First-principles data

compound & symmetry & functional & result \\
\hline
Cs2TcCl4F2 & C2/m & r²SCAN+rVV10 shifted to the HSE06 gap & n (λ = 589 nm, E at 50° to a) 1.70; refractive index (589 nm, 39° from c) 1.88; RI at 589 nm (vibration direction 5° from b) 1.88 \\
rhombohedral PuUCl6 & R-3, no. 148 & r²SCAN+U shifted to the HSE06 gap & n(E ⊥ c) at 589 nm 1.57; refractive index n in the crystallographic c direction at λ = 589 nm 1.47 \\
rhombohedral Cr3ScMg2Se8 & R-3m, no. 166 & r²SCAN shifted to the HSE06 gap & n(E ⊥ c) at 589 nm 3.24; refractive index n in the crystallographic c direction at λ = 589 nm 3.26 \\
monoclinic C16H12CoO6 & P21/c, no. 14 & r²SCAN+rVV10 shifted to the HSE06 gap & refractive index (589 nm, 13° from c) 1.67; refractive index nb at 589 nm 1.76; n (λ = 589 nm, E at 19° to a) 2.04 \\
triclinic GaIBr & P1, no. 1 & r²SCAN+rVV10 shifted to the HSE06 gap & RI at 589 nm (vibration direction 49° from b) 2.11; n (λ = 589 nm, E at 45° to a) 2.24; n (λ = 589 nm, E along another direction 45° from a) 2.28 \\
monoclinic Rb2Sb4O11 & C2/m, no. 12 & r²SCAN shifted to the HSE06 gap & refractive index (589 nm, 20° from c) 1.77; refractive index nb at 589 nm 1.78; n (λ = 589 nm, E at 26° to a) 1.81 \\
Pb2MgCl6 & P42/mnm & r²SCAN shifted to the HSE06 gap with spin–orbit coupling & n(E ⊥ c) at 589 nm 2.02; refractive index n in the crystallographic c direction at λ = 589 nm 2.07 \\
monoclinic CeKBr4 & C2/m, no. 12 & r²SCAN+rVV10 shifted to the HSE06 gap & n (λ = 589 nm, E at 12° to a) 1.64; refractive index nb at 589 nm 1.68; refractive index (589 nm, 26° from c) 1.70 \\
monoclinic KMoO6I & P21/c, no. 14 & r²SCAN shifted to the HSE06 gap & refractive index n for 589 nm light polarised normal to (001) 2.03; na(589 nm) 2.08; refractive index nb at 589 nm 2.11 \\
monoclinic PaTl2LiSe4 & P2/m, no. 10 & r²SCAN+rVV10 shifted to the HSE06 gap & n (λ = 589 nm, E at 31° to a) 2.90; refractive index nb at 589 nm 3.04; refractive index (589 nm, 14° from c) 3.36 \\
Tl2GaPaCl8 & P2/m & r²SCAN+rVV10 shifted to the HSE06 gap & n (λ = 589 nm, E at 34° to a) 1.93; refractive index nb at 589 nm 2.17; refractive index (589 nm, 33° from c) 2.20 \\
triclinic C14H13BrN2O2S & P-1, no. 2 & r²SCAN+rVV10 shifted to the HSE06 gap & RI at 589 nm (vibration direction 40° from b) 1.75; n (λ = 589 nm, E at 39° to a) 1.87; refractive index (589 nm, 30° from c) 2.08 \\
rhombohedral RbInSe2O8 & R-3, no. 148 & r²SCAN shifted to the HSE06 gap & n(E ⊥ c) at 589 nm 1.70; refractive index n in the crystallographic c direction at λ = 589 nm 1.71 \\
NaBe2(BO3)F2 & C2 & r²SCAN shifted to the HSE06 gap & n (λ = 589 nm, E nearly ⊥ bc) 1.42; refractive index nb at 589 nm 1.47; refractive index (589 nm, 3° from c) 1.48 \\
rhombohedral LuLiSe2 & R-3m, no. 166 & r²SCAN shifted to the HSE06 gap & n(E ⊥ c) at 589 nm 2.66; refractive index n in the crystallographic c direction at λ = 589 nm 2.51 \\
γ-V2LiO5 & - & r²SCAN+U shifted to the HSE06 gap & na(589 nm) 3.43; refractive index nb at 589 nm 2.12; refractive index n in the crystallographic c direction at λ = 589 nm 2.26 \\
trigonal Mg2Na14O9 & P-3, no. 147 & r²SCAN shifted to the HSE06 gap & n(E ⊥ c) at 589 nm 1.67; refractive index n in the crystallographic c direction at λ = 589 nm 1.66 \\
Fe2RuBr8 & C2/m & r²SCAN+U+rVV10 shifted to the HSE06 gap & refractive index (589 nm, 13° from c) 1.07; refractive index nb at 589 nm 2.12; n (λ = 589 nm, E at 13° to a) 2.92 \\
trigonal Bi2Sr2Ra & P-3m1, no. 164 & r²SCAN+rVV10 shifted to the HSE06 gap & n(E ⊥ c) at 589 nm 3.74; refractive index n in the crystallographic c direction at λ = 589 nm 4.42 \\
tetragonal FeCaSi4O10 & P4/ncc, no. 130 & r²SCAN+U shifted to the HSE06 gap & n(E ⊥ c) at 589 nm 1.63; refractive index n in the crystallographic c direction at λ = 589 nm 1.64 \\
monoclinic InLa2Rb3S6 & C2/m, no. 12 & r²SCAN+rVV10 shifted to the HSE06 gap & refractive index n for 589 nm light polarised normal to (001) 2.21; na(589 nm) 2.38; refractive index nb at 589 nm 2.38 \\
monoclinic MoLaBa2O6 & C2/m, no. 12 & r²SCAN+U shifted to the HSE06 gap & n (λ = 589 nm, E at 26° to a) 2.24; RI at 589 nm (vibration direction 19° from b) 2.26; refractive index (589 nm, 54° from c) 2.32 \\
rhombohedral Sc3LaNa4Se8 & R-3m, no. 166 & r²SCAN shifted to the HSE06 gap & n(E ⊥ c) at 589 nm 2.76; refractive index n in the crystallographic c direction at λ = 589 nm 2.49 \\
monoclinic PtCu2Y2SrBa2O10 & C2/m, no. 12 & r²SCAN shifted to the HSE06 gap & refractive index (589 nm, 45° from c) 2.03; refractive index nb at 589 nm 2.04; n (λ = 589 nm, E at 29° to a) 2.16 \\
InAlAs2 & R3m & r²SCAN+rVV10 shifted to the HSE06 gap & n(E ⊥ c) at 589 nm 3.45; refractive index n in the crystallographic c direction at λ = 589 nm 3.56 \\
monoclinic C7H4ClFO & P21/c, no. 14 & r²SCAN+rVV10 shifted to the HSE06 gap & refractive index (589 nm, 31° from c) 1.51; n (λ = 589 nm, E at 36° to a) 1.99; refractive index nb at 589 nm 2.05 \\
triclinic HgICl2 & P-1, no. 2 & r²SCAN+rVV10 shifted to the HSE06 gap & na(589 nm) 0.08; RI at 589 nm (vibration direction 47° from b) 1.75; refractive index (589 nm, 31° from c) 2.14 \\
orthorhombic EuRbI3 & Cmcm, no. 63 & r²SCAN+rVV10 shifted to the HSE06 gap & na(589 nm) 1.87; refractive index nb at 589 nm 1.83; refractive index n in the crystallographic c direction at λ = 589 nm 1.85 \\
Sc2S3 & C2/c & r²SCAN shifted to the HSE06 gap & refractive index nb at 589 nm 2.92; n (λ = 589 nm, E nearly ⊥ bc) 2.96; refractive index (589 nm, 9° from c) 3.01 \\
TlYBr4 & C2/m & r²SCAN+rVV10 shifted to the HSE06 gap & RI (589 nm, ⊥ bc plane) 1.97; refractive index nb at 589 nm 2.01; refractive index n in the crystallographic c direction at λ = 589 nm 2.10 \\
orthorhombic RePbO4Cl & Pmn21, no. 31 & r²SCAN shifted to the HSE06 gap with spin–orbit coupling & na(589 nm) 2.24; refractive index nb at 589 nm 2.24; refractive index n in the crystallographic c direction at λ = 589 nm 2.19 \\
orthorhombic Sc2BiSbO8 & Cmmm, no. 65 & r²SCAN shifted to the HSE06 gap & na(589 nm) 2.23; refractive index nb at 589 nm 2.07; refractive index n in the crystallographic c direction at λ = 589 nm 2.20 \\